Calculated properties

r²SCAN shifted to the HSE06 gap gives Rb2KRhF6 (I4/m) a direct absorption onset at α = 1 μm⁻¹ of 4.90 eV, a theoretical absorption onset energy minus bandgap of 0.21 eV, a direct absorption onset at α = 10 μm⁻¹ of 8.18 eV, a direct absorption coefficient at 589 nm of 0.00 per μm and a photovoltaic efficiency limit of a 0.5 μm film from direct optical transitions of 0.0 %.
r²SCAN shifted to the HSE06 gap gives Fr3LaNb2O8 (P-3m1) a direct absorption onset at α = 1 μm⁻¹ of 5.89 eV, a theoretical absorption onset energy minus bandgap of 0.25 eV, a direct absorption onset at α = 10 μm⁻¹ of 6.22 eV, a direct absorption coefficient at 589 nm of 0.00 per μm and a photovoltaic efficiency limit of a 0.5 μm film from direct optical transitions of 0.0 %.
r²SCAN+rVV10 shifted to the HSE06 gap gives CsRbBr2 (P4/mmm) a direct absorption onset at α = 1 μm⁻¹ of 5.46 eV, a theoretical absorption onset energy minus bandgap of 0.03 eV, a direct absorption onset at α = 10 μm⁻¹ of 6.26 eV, a direct absorption coefficient at 589 nm of 0.00 per μm and a photovoltaic efficiency limit of a 0.5 μm film from direct optical transitions of 0.0 %.
r²SCAN shifted to the HSE06 gap predicts that PuF3 (P63/mmc) has a direct absorption onset at α = 1 μm⁻¹ of 3.85 eV, a theoretical absorption onset energy minus bandgap of 0.11 eV, a direct absorption onset at α = 10 μm⁻¹ of 7.22 eV, a direct absorption coefficient at 589 nm of 0.00 per μm and a photovoltaic efficiency limit of a 0.5 μm film from direct optical transitions of 0.2 %.